Compound & Space group & Method & Theoretical excess of the optical onset over the energy gap [eV] & Direct absorption edge (α = 10 μm⁻¹) [eV] & 589 nm absorption coefficient due to k-conserving transitions [per μm] & Photovoltaic efficiency limit of a 0.5 μm film from direct optical transitions [%] \\
\hline
Rb2K2ZnBi2 & R-3m & r2SCAN shifted to the HSE06 gap + spin-orbit coupling & 0.61 & 1.77 & 19 & 13.9 \\
Ge$_8$Se$_7$S & P-1, no. 2 & r2SCAN+rVV10 shifted to the HSE06 gap & 0.51 & 2.19 & 7.3 & 20.6 \\